DFT results

## LuAl (space group Pnma)
r2SCAN+rVV10 results
net spin moment: 0.00 μB/atom

## Na2CoRuO4 (space group C2/m)
GGA-PBE results
formation energy per atom: -1.15 eV per atom

## PdTl (space group P6/mmm)
r²SCAN results
formation energy per atom: -0.25 eV per atom

## RbRuO3 (space group R-3)
r²SCAN results
density: 4.96 g cm⁻³
energy above the convex hull of competing phases: 32 meV per atom
cohesive energy (E_coh): 4.47 eV per atom

## GaZr2AsTe2 (space group P-4m2)
r²SCAN results
density: 6.80 g cm⁻³
energy above the convex hull of competing phases: 39 meV per atom
cohesive energy (E_coh): 4.57 eV per atom
D(EF): 0.15 per eV per atom

## BaPd2Zn3 (space group P6/mmm)
r²SCAN results
density: 7.74 g cm⁻³
cohesive energy (E_coh): 2.93 eV per atom
D(EF): 0.50 per eV per atom

## FeN (space group F-43m)
r²SCAN results
μ0M: 0.00 T
energy advantage of parallel spin alignment over the best alternative arrangement: -261.2 meV per magnetic atom

## Eu8O9Br2 (space group P-3m1)
GGA-PBE results
formation energy per atom: -2.73 eV per atom

## MnF2 (space group Fm-3m)
r2SCAN+U+rVV10 results
formation energy per atom: -2.93 eV per atom
experiment: MnF2 (P42/mnm): formation enthalpy = -795.5 kJ/mol (298 K)

## ZrSiC2 (space group P3m1)
GGA-PBEsol results
unit cell dimension a: 3.369 angstrom
c-axis length: 5.348 angstrom
density: 4.528 g cm⁻³
average nearest-neighbour interatomic distance: 1.951 angstrom

## Sc2AlN3 (space group I4/mmm), +4.5% uniaxial strain along [001]
revPBE results
theoretical direct band gap: 0.552 eV

## rock-salt CdS (space group Fm-3m)
PBE+D3(BJ) results
bulk modulus K: 77 GPa
experiment: CdS (P63mc): bulk modulus = 61.5 GPa